DFT results

Q: What does r2SCAN give for K3Ba2CeO6 [C2/m]?
A: The magnetisation is 0.050 T and the spin polarisation at Fermi level is -100 %.

Q: What does r²SCAN+rVV10 give for HgAg₂K₂Cl₆ [C2/m]?
A: The nearest neighbours (Hg–Cl) is 2.44 Å, the nearest neighbours (Ag–Cl) is 2.59 Å and the nearest neighbours (K–Cl) is 3.05 Å.